crystal & space group & method & remark & result \\
\hline
Ti2CuAl & Pmmm & PBEsol & - & volume of the conventional unit cell (4 atoms) 58.75 Å³ \\
Na3Ag3As2 & R-3m & HSE06 & - & unit cell volume (hexagonal axes, 24 atoms) 571.6 Å³ \\
TaNb4N5 & C2/m & optB88-vdW & - & unit-cell volume 219.6 Å³; number of formula units Z 2 \\
AgAlSe$_{2}$ & Fdd2 & r2SCAN & - & volume of the conventional unit cell (32 atoms) 786.2 Å³ \\
MgAg$_{3}$Zn$_{3}$ & P6$_{3}$/m & r2SCAN & - & unit cell volume 223.2 Å³; number of atoms in the cell 14; volume per atom 15.94 Å³ \\
ZrVRe & Imma & PET-OMAD-S (machine-learned potential) & - & conventional cell volume 198.7 Å³; number of atoms in the cell 12 \\
BiN$_{2}$F$_{5}$ & Immm & r2SCAN+rVV10 & - & volume of the conventional unit cell (16 atoms) 273.3 Å³ \\
zircon-type LuAsO$_{4}$ & - & r2SCAN & - & unit cell volume 301.7 Å³; number of atoms in the cell 24; volume per atom 12.57 Å³ \\
Hf$_{6}$AlP$_{2}$ & I4/mmm & r2SCAN+rVV10 & - & cell volume 361.8 Å³; number of atoms in the cell 18; volume per atom 20.10 Å³ \\
Mg$_{6}$NiO$_{8}$ & Fm$\bar{3}$m & r2SCAN+U & - & conventional cell volume 577.2 Å³; number of atoms in the cell 60 \\
Ga4NP2As & R3m & r2SCAN+SOC & - & volume of the conventional unit cell (hexagonal axes, 24 atoms) 445.5 Å³ \\
Mg$_{2}$HfAl & P4/mmm & HSEsol & - & unit cell volume 77.06 Å³; number of formula units Z 1 \\
KNaMoO$_{2}$F$_{4}$ & P4/nmm & r2SCAN+rVV10 & - & unit cell volume (Z = 2) 286.9 Å³ \\
Ac$_{2}$CoMnO$_{6}$ & P4/mmm & r2SCAN+U & - & unit cell volume (Z = 1) 122.8 Å³ \\
TiFeO3 & R3c & PBEsol & - & unit cell volume (hexagonal axes, Z = 6) 303.2 Å³ \\
C$_{14}$H$_{10}$Bi$_{4}$ & P$\bar{1}$ & rVV10 & doubtful: the k-mesh, or the interpolation on it, may be too coarse & volume of the conventional unit cell 380.5 Å³; number of formula units Z 1 \\
BaPtAs & P-6m2 & HSE06 & - & volume of the unit cell (3 atoms) 77.91 Å³ \\
SrSi2 & P4332 & r2SCAN & - & unit cell volume (Z = 4) 279.7 Å³ \\
Y$_{3}$Co$_{2}$Ni & P4/mmm & r2SCAN+rVV10 & - & volume of the conventional unit cell 114.5 Å³; number of formula units Z 1 \\
CoSi$_{4}$O$_{10}$ & P4/ncc & r2SCAN+rVV10 & - & cell volume 769.7 Å³; number of formula units Z 4; volume per atom 12.83 Å³ \\
InGa$_{5}$As$_{6}$ & Cm & PET-MAD-S 1.6 (machine-learned potential) & - & unit-cell volume (24 atoms) 569.4 Å³ \\
CsKLu$_{2}$P$_{2}$O & I4mm & HSE06 & - & unit cell volume 371.9 Å³; number of formula units Z 2 \\
Cu$_{2}$InAlO$_{4}$ & P$\bar{3}$m1 & MACE-MPA-0 (machine-learned potential) & - & conventional cell volume (8 atoms) 98.16 Å³ \\
BeSiN$_{2}$ & P$\bar{6}$m2 & PBE & - & unit cell volume (Z = 1) 38.68 Å³; volume per atom 9.670 Å³ \\
TiPd & P4/mmm & PBEsol & - & conventional cell volume (Z = 1) 30.55 Å³ \\
CaMgTe$_{2}$ & R$\bar{3}$m & r2SCAN+rVV10 & - & cell volume V (hexagonal axes) 346.9 Å³; number of formula units Z 3; volume per atom 28.91 Å³ \\
PdPBr & Cmcm & r2SCAN & - & cell volume 269.8 Å³; number of formula units Z 4 \\
Mg$_{3}$BeN$_{2}$O & P4/mmm & MS1 & - & unit-cell volume (Z = 1) 71.63 Å³; volume per atom 10.23 Å³ \\
Fe$_{2}$Pd$_{3}$Ag & P4/mmm & r2SCAN & - & cell volume V 87.00 Å³; number of formula units Z 1; volume per atom 14.50 Å³ \\
Y$_{2}$PtGa$_{2}$ & C2/m & PBEsol & - & conventional cell volume (Z = 4) 415.5 Å³ \\
Mg$_{2}$CdZnSe$_{4}$ & P4mm & RPBE & - & cell volume V 178.6 Å³; number of formula units Z 1; volume per atom 22.33 Å³ \\
Na$_{2}$Al$_{2}$O(BO$_{3}$)$_{2}$ & R3 & r2SCAN & - & unit cell volume (hexagonal axes, 39 atoms) 466.8 Å³; volume per atom 11.97 Å³ \\